First-principles data

Au2SrS2 (I41/amd) was studied in r²SCAN+rVV10, where its CV,m at 50 K equals 58.0 J/(mol K), its CV,m at 100 K equals 84.5 J/(mol K), its CV,m at 200 K equals 108.5 J/(mol K), its CV,m at 298 K equals 116.5 J/(mol K), its CV,m at 600 K equals 122.5 J/(mol K) and its CV,m at 1000 K equals 124.0 J/(mol K).
V4MgO10 (P-1) was studied in harmonic phonons (r²SCAN+U, with PBEsol+U's Born charges), where its ratio of upper to lower edge of the lowest phonon band gap (r2SCAN+U, 1 if no gap) equals 1.14, its vibrational zero-point energy at the r2SCAN+U level equals 75.9 meV/atom, its S_vib (298 K, r2SCAN+U) equals 273 J/(mol K) and its vibrational heat capacity Cv at 298 K from r2SCAN+U harmonic phonons equals 270 J/(mol K).
CuC10N4H4S4Cl2 (P-1) was studied in r²SCAN+rVV10, where its vibrational entropy S_vib at T = 50 K equals 48 J/(mol K), its vibrational entropy S_vib at T = 100 K equals 125 J/(mol K), its vibrational entropy S_vib at T = 200 K equals 260 J/(mol K), its vibrational entropy S_vib at T = 298 K equals 372 J/(mol K), its vibrational entropy S_vib at T = 600 K equals 648 J/(mol K) and its vibrational entropy S_vib at T = 1000 K equals 905 J/(mol K).
InSiP (R3m) was studied in DFT-r2SCAN, where its lowest zone-center optical phonon frequency (negative if imaginary) equals 50.71 cm-1, its average linear CTE at 300 K equals 4.648 ppm/°C, its CTE perpendicular to c at 300 K equals 4.704 ppm/°C, its linear thermal expansion coefficient parallel to the c axis at 300 K equals 4.535 ppm/°C, its Grüneisen constant γ at 300 K equals 0.677 and its heat capacity at constant pressure (300 K) equals 65.40 J/(mol K).
RhNi2Sc6 (Immm) was studied in PBEsol+DMFT at 600 K with a fixed double counting, where its magnetic-ion PDOS normalized to the total DOS at the poorer DMFT gap edge (0 when the gap is absent or determined by a wide band) equals 0.00 % and its electronic heat capacity coefficient by DMFT equals 21.96 mJ/(mol K²).
Within PBEsol+DMFT, Pd2V (Immm) is found to have a Sommerfeld coefficient γ of 8.358 mJ/(mol K²).
Within DFT-r2SCAN, Ni6Fe2Ge (C2/m) is found to have a ΔE_hull of 61 meV/atom, an atomization energy per atom of 4.68 eV/atom, a density of states at the Fermi level of 0.73 per eV per atom, a γ_band of 15.39 mJ/(mol K²) and a density ρ of 8.88 g/cm3.
Within DFT-r2SCAN, Ir7Sc4Ge6 (Im-3m) is found to have a mean atomic volume Vat (T = 300 K) of 16.04 Å³/atom, a crystal density (300 K) of 11.94 g/cm3, a static-lattice bulk modulus of 193 GPa, a volumetric elastic modulus at 0 K of 190 GPa, a volumetric elastic modulus at 300 K of 186 GPa and a heat capacity at constant pressure (T = 300 K) of 410 J/(mol K).
Sr2CuP2O8 (C2/m) was studied in DFT-r2SCAN, where its vibrational entropy S_vib at T = 50 K equals 20 J/(mol K), its vibrational entropy S_vib at T = 100 K equals 70 J/(mol K), its vibrational entropy S_vib at T = 200 K equals 170 J/(mol K), its vibrational entropy S_vib at T = 298 K equals 251 J/(mol K), its vibrational entropy S_vib at T = 600 K equals 432 J/(mol K) and its vibrational entropy S_vib at T = 1000 K equals 584 J/(mol K).
Within DFT-r2SCAN, Ir5Nb2Ti (Pbam) is found to have a ΔE_hull of 59 meV/atom, an atomization energy per atom of 7.33 eV/atom, a density of states at the Fermi level of 0.54 per eV per atom, a γ_band of 10.24 mJ/(mol K²), a density ρ of 16.31 g/cm3 and a SOC-corrected formation energy of -0.674 eV/atom.
Ti2Gd2O5Te2 (I4/mmm) was studied in r²SCAN+rVV10, where its ΔE_hull equals 49 meV/atom, its atomization energy per atom equals 6.35 eV/atom, its density of states at the Fermi level equals 0.16 per eV per atom, its γ_band equals 4.2 mJ/(mol K²), its density ρ equals 6.24 g/cm3 and its SOC-corrected formation energy equals -2.924 eV/atom.
Pd2Rh (I4/mmm) was studied in DFT-r2SCAN, where its ΔE_hull equals 50 meV/atom, its atomization energy per atom equals 4.50 eV/atom, its density of states at the Fermi level equals 0.75 per eV per atom, its γ_band equals 5.34 mJ/(mol K²) and its density ρ equals 11.87 g/cm3.
PuCe5N6 (C2/m) was studied in DFT-r2SCAN, where its ΔE_hull equals 11 meV/atom, its atomization energy per atom equals 5.99 eV/atom, its density of states at the Fermi level equals 0.83 per eV per atom, its γ_band equals 23.5 mJ/(mol K²), its density ρ equals 8.80 g/cm3 and its SOC-corrected formation energy equals -1.681 eV/atom.
Within r²SCAN, harmonic, Hf2GeN (P63/mmc) is found to have a first phonon band gap edge ratio from r2SCAN (upper/lower, 1 when there is no gap) of 1.21, a ZPVE (r²SCAN) of 42.2 meV/atom and a r2SCAN vibrational entropy at 298 K of 120.0 J/(mol K).
Within DFT-r2SCAN, AgScS2O8 (C2/m) is found to have a CV,m at 50 K of 53 J/(mol K), a CV,m at 100 K of 100 J/(mol K), a CV,m at 200 K of 160 J/(mol K), a CV,m at 298 K of 198 J/(mol K), a CV,m at 600 K of 258 J/(mol K) and a CV,m at 1000 K of 282 J/(mol K).
Sc2ZrSi2 (P4/mbm) was studied in DFT-r2SCAN, where its ΔE_hull equals 110 meV/atom, its atomization energy per atom equals 5.37 eV/atom, its density of states at the Fermi level equals 0.71 per eV per atom, its γ_band equals 8.40 mJ/(mol K²) and its density ρ equals 4.11 g/cm3.
Within PBEsol+DMFT, Co2Cu4Al (C2/m) is found to have a Sommerfeld coefficient γ of 18.312 mJ/(mol K²).
Within PBEsol+DMFT, RhLa3C4 (P-1) is found to have a Sommerfeld coefficient γ of 4.568 mJ/(mol K²).
Fe2MnGd2 (Immm) was studied in PBEsol+DMFT, where its Sommerfeld coefficient γ equals 23.765 mJ/(mol K²).
Within DFT-r2SCAN, Zr6CuP2 (P-62m) is found to have a ΔE_hull of 67 meV/atom, an atomization energy per atom of 5.77 eV/atom, a density of states at the Fermi level of 0.90 per eV per atom, a γ_band of 18.99 mJ/(mol K²) and a density ρ of 6.56 g/cm3.
Within r²SCAN+rVV10, melt-quenched amorphous Ge0.42S0.58 (remark: a learned potential made the glass) is found to have a vibrational entropy S_vib at 300 K of 3.82 k_B per atom and an E_ZPE of 39.2 meV/atom.
Within PBEsol+DMFT, Mn8Ga (I4/mmm) is found to have a Sommerfeld coefficient γ of 47.628 mJ/(mol K²).
AlLu3O6 (Cmc21) was studied in DFT-r2SCAN, where its vibrational entropy S_vib at T = 50 K equals 15 J/(mol K), its vibrational entropy S_vib at T = 100 K equals 52 J/(mol K), its vibrational entropy S_vib at T = 200 K equals 131 J/(mol K), its vibrational entropy S_vib at T = 298 K equals 199 J/(mol K), its vibrational entropy S_vib at T = 600 K equals 348 J/(mol K) and its vibrational entropy S_vib at T = 1000 K equals 470 J/(mol K).
Pt7CrCa2P3 (I-4m2) was studied in DFT-r2SCAN, where its ΔE_hull equals 0.0 meV/atom, its atomization energy per atom equals 5.33 eV/atom, its density of states at the Fermi level equals 0.37 per eV per atom, its γ_band equals 11.3 mJ/(mol K²), its density ρ equals 12.15 g/cm3 and its SOC-corrected formation energy equals -0.874 eV/atom.
Within DFT-r2SCAN, Pt3Rh3Mn2 (Pmmm) is found to have a ΔE_hull of 21 meV/atom, an atomization energy per atom of 5.37 eV/atom, a density of states at the Fermi level of 0.72 per eV per atom, a γ_band of 13.52 mJ/(mol K²), a density ρ of 14.53 g/cm3 and a SOC-corrected formation energy of -0.390 eV/atom.
Within r²SCAN+U, Co2AsO4Cl (P21/m) is found to have a vibrational entropy S_vib at T = 50 K of 11.2 J/(mol K), a vibrational entropy S_vib at T = 100 K of 45.6 J/(mol K), a vibrational entropy S_vib at T = 200 K of 116.8 J/(mol K), a vibrational entropy S_vib at T = 298 K of 173.6 J/(mol K), a vibrational entropy S_vib at T = 600 K of 294.4 J/(mol K) and a vibrational entropy S_vib at T = 1000 K of 391.2 J/(mol K).
Within DFT-r2SCAN, Co5Nb3 (Cmmm) is found to have a ΔE_hull of 65 meV/atom, an atomization energy per atom of 5.40 eV/atom, a density of states at the Fermi level of 0.52 per eV per atom, a γ_band of 9.68 mJ/(mol K²) and a density ρ of 8.79 g/cm3.
B4As3P (Cm) was studied in PET-OMAD-S (machine-learned potential), where its average linear CTE at 300 K equals 3.076 ppm/°C, its Grüneisen constant γ at 300 K equals 0.600, its heat capacity at constant pressure (300 K) equals 135.12 J/(mol K) and its entropy at 298.15 K equals 122.80 J/(mol K).
Within PET-OMAD-S (machine-learned potential), PdP2 (C2/c) is found to have a lowest zone-center optical phonon frequency (negative if imaginary) of 121.0 cm-1, an average linear CTE at 300 K of 4.773 ppm/°C, a Grüneisen constant γ at 300 K of 0.683, a heat capacity at constant pressure (300 K) of 63.57 J/(mol K) and an entropy at 298.15 K of 70.47 J/(mol K).
WNb2TaC4 (R3m) (R3m-type order, 20% pairs of dissimilar atoms) was studied in PBEsol+DMFT, where its Sommerfeld coefficient γ equals 6.104 mJ/(mol K²).
Within PBEsol+DMFT, Co3NiCu3 (Fmm2) is found to have a Sommerfeld coefficient γ of 91.63 mJ/(mol K²).
PtRhMn2 (I4/mmm) was studied in DFT-r2SCAN, where its ΔE_hull equals 2 meV/atom, its atomization energy per atom equals 4.99 eV/atom, its density of states at the Fermi level equals 1.01 per eV per atom, its γ_band equals 9.56 mJ/(mol K²), its density ρ equals 11.92 g/cm3 and its SOC-corrected formation energy equals -0.589 eV/atom.